Calculated properties

Calculations on MoNb4N5 in P-6m2 with r²SCAN yield a unit cell volume of 107.1 Å³ and a number of atoms in the cell of 10.

Calculations on CaLaSi2 in Cmcm with r2SCAN+D3(BJ) yield a cell volume of 389.5 Å³ and a number of atoms in the cell of 16.

Calculations on MoH in P42/mmc with PET-MAD-S 1.6 (machine-learned potential) yield a volume of the conventional unit cell (Z = 2) of 37.25 Å³.

With GGA-PBEsol, we obtain for B2 AuZn a conventional cell volume (2 atoms) of 30.63 Å³.

Calculations on Mo2Si3C5 in R3m with r²SCAN yield a unit cell volume (hexagonal axes) of 338.3 Å³, a number of atoms in the cell of 30 and a volume per atom of 11.28 Å³.

With r²SCAN, we obtain for CaSn4 in Cmcm a cell volume of 550.2 Å³, a number of formula units Z of 4 and a volume per atom of 27.51 Å³.

With r2SCAN+D3(BJ), we obtain for SnO2 in Fd-3m a cell volume (24 atoms) of 678.6 Å³ and a volume per atom of 28.28 Å³.

With PBEsol+D3(BJ), we obtain for chalcopyrite AgGaS2 in I-42d a volume of the unit cell of 330.2 Å³ and a number of atoms in the cell of 16.